First-principles data

Crystal & Symmetry & System & Functional & Result \\
\hline
B8 Mg1 O6 & C2/m & temperature: 300 & Boltzmann equation in r2SCAN & r2SCAN BTE lattice thermal conductivity at 300 K, averaged over x, y and z 20.05 W/(m·K) \\
Na2 Nb2 S3 Te1 & P3m1 & temperature: 300 & Boltzmann equation in r2SCAN & r2SCAN BTE lattice thermal conductivity at 300 K, averaged over x, y and z 8.83 W/(m·K) \\
Ca1 S4 Sc2 & Pnma & temperature: 300 & Boltzmann equation in r2SCAN & r2SCAN BTE lattice thermal conductivity at 300 K, averaged over x, y and z 3.32 W/(m·K); r2SCAN phonon thermal conductivity κph in the direction of poorest heat conduction at 300 K 2.04 W/(m·K); κL,max/κL,min (r2SCAN, 300 K) 2.6; r2SCAN average phonon linewidth-to-frequency ratio at 300 K 1.6 %; coherence fraction κC/(κP + κC) at 300 K from r2SCAN BTE calculations 12 % \\